Computed values

R-3c InF3(10-14) on F-43m ZnTe(110) was studied in r2SCAN+rVV10, where its ideal work of separation (W_sep) equals 0.80 J m⁻², its shortest interatomic distance across the interface equals 2.01 Å and its interface dipole potential equals 1.21 eV.

Within r2SCAN+rVV10, BN(0001) (P63/mmc) deposited on SrCO3(100) (Pnma) is found to have an ideal work of separation (W_sep) of 0.349 J m⁻², a shortest interatomic distance across the interface of 2.74 Å and an interface dipole potential of -0.0990 eV.

Mg(0001) (P63/mmc) deposited on Ni3Se2(10-11) (R32) was studied in r2SCAN+rVV10, where its ideal work of separation (W_sep) equals 1.32 J m⁻², its shortest interatomic distance across the interface equals 2.53 Å and its contact potential across the interface equals -0.783 eV.

Within r2SCAN+rVV10, Mg2Sn(111) (Fm-3m) deposited on OsAl2(101) (I4/mmm) is found to have an ideal work of separation (W_sep) of 1.86 J m⁻², a shortest interatomic distance across the interface of 2.63 Å and an interface dipole potential of -1.34 eV.

Within r2SCAN+rVV10, ThP(100) (Fm-3m) deposited on MoN(10-10) (P63mc) is found to have an ideal work of separation (W_sep) of 2.47 J m⁻² and a shortest interatomic distance across the interface of 2.46 Å.

Within r2SCAN+rVV10, Ca3BiN(110) (Pm-3m) deposited on PtP2(110) (Pa-3) is found to have an ideal work of separation (W_sep) of 1.25 J m⁻², a shortest interatomic distance across the interface of 2.61 Å and an interface dipole potential of -3.21 eV.

Within r2SCAN+rVV10, VRh3(110) (Pm-3m) deposited on NbC(100) (Fm-3m) is found to have an ideal work of separation (W_sep) of 3.30 J m⁻², a shortest interatomic distance across the interface of 2.03 Å and a contact potential across the interface of 0.61 eV.

Fm-3m CdF2(111) on P4bm Ba2TiSi2O8(100) was studied in r2SCAN+rVV10, where its ideal work of separation (W_sep) equals 0.966 J m⁻², its shortest interatomic distance across the interface equals 1.99 Å and its interface dipole potential equals 0.919 eV.

Within r2SCAN+rVV10, P4/nmm NdOBr(001) on R-3m CuAlO2(01-12) is found to have an ideal work of separation (W_sep) of 0.33 J m⁻², a shortest interatomic distance across the interface of 3.05 Å and an interface dipole potential of -0.51 eV.

Within r2SCAN+rVV10, HfMo2(100) (Fd-3m) deposited on Ni2Ge(100) (Pnma) is found to have an ideal work of separation (W_sep) of 4.32 J m⁻², a shortest interatomic distance across the interface of 2.56 Å and a contact potential across the interface of -0.99 eV.

Within r2SCAN+rVV10, bilayer Mg2Ga2S5 (remark: this method failed a lab check: work of separation) is found to have a work of adhesion (W_ad) of 0.258 J m⁻².

Within r2SCAN+rVV10, MoTe2(001) (P21/m) deposited on TaSi2(10-10) (P6422) is found to have an ideal work of separation (W_sep) of 1.37 J m⁻², a shortest interatomic distance across the interface of 2.68 Å and a contact potential across the interface of 0.87 eV.